First-principles data

According to r2SCAN + SOC, hole-type charge carriers in PbSnTe₂ in R-3m (remark: The undoped crystal's own electrons and holes change the coefficient by 10 μV/K or more up to 10¹⁸ per cm³ at 300 K, up to 10¹⁹ at 600 K and up to 10²⁰ at 900 K, and the second set's often at heavier doping and lower temperature too. Those values hang on the gap, and on giving electrons and holes the same relaxation time. r2SCAN usually makes a gap too narrow. HSE06 gives these bands a gap of 0.06 eV) has a maximum power factor per unit relaxation time (PF/τ) for Seebeck magnitudes ≥ 100 μV/K at 300 K of 46 ×10¹⁰ W/(m K² s).

At the HSE06 + SOC level, holes in CsGeTaS5 in P-1 shows a (S²σ/τ)_max at T = 300 K of 9.6 ×10¹⁰ W/(m K² s), a (S²σ/τ)_max at T = 600 K of 17 ×10¹⁰ W/(m K² s) and a (S²σ/τ)_max at T = 900 K of 22 ×10¹⁰ W/(m K² s).

At the r2SCAN + SOC level, n-type carriers in LiInRh₄O₈ in F-43m (remark: The undoped crystal's own electrons and holes change the coefficient by 10 μV/K or more up to 10¹⁸ per cm³ at 900 K, and the second set's often at heavier doping and lower temperature too. Those values hang on the gap, and on giving electrons and holes the same relaxation time. r2SCAN usually makes a gap too narrow. HSE06 gives these bands a gap of 2.36 eV) shows a (S²σ/τ)_max at T = 300 K of 8.9 ×10¹⁰ W/(m K² s), a (S²σ/τ)_max at T = 600 K of 24 ×10¹⁰ W/(m K² s) and a (S²σ/τ)_max at T = 900 K of 40 ×10¹⁰ W/(m K² s).

According to r2SCAN + SOC, hole-type charge carriers in BaMg₂Se₃ in Immm has a (S²σ/τ)_max at T = 300 K of 12 ×10¹⁰ W/(m K² s), a (S²σ/τ)_max at T = 600 K of 33 ×10¹⁰ W/(m K² s) and a (S²σ/τ)_max at T = 900 K of 54 ×10¹⁰ W/(m K² s).